First-principles data

Q: What does r2SCAN+U give for orthorhombic RbIn2CrF6 (space group Pnnm)?
A: The mean electron mass is 1.30 electron masses.